At the DFT-PBEsol level, As1 Li2 Rb1 in R3m shows a ΔEf of -0.56 eV atom⁻¹.
At the MACE-MPA-0 (machine-learned potential) level, P4 Sb1 Y5 in Immm shows a ΔEf of -1.51 eV atom⁻¹.
According to DFT (r2SCAN), Cs2 O7 P2 Sr1 in C2/c has a ΔEf of -2.72 eV atom⁻¹.
At the DFT-PBEsol level, As1 Cs2 Rb1 in Fm-3m shows a ΔEf of -0.23 eV atom⁻¹.
At the DFT (r2SCAN) level, Cu1 Pd3 Zn6 in P21/m shows a ΔEf of -0.38 eV atom⁻¹.
According to DFT (LDA), Hf2Ta3Si4 in P21/c (remark: doubtful: it includes the strain energy of another functional's geometry) has a ΔEf of -0.81 eV atom⁻¹.
According to r2SCAN+rVV10, IrAlCl6 in C2/m has a ΔEf of -1.30 eV atom⁻¹.
At the DFT (r2SCAN) level, Pd1 Rh1 Si2 Y1 in I-4m2 shows a ΔEf of -1.05 eV atom⁻¹.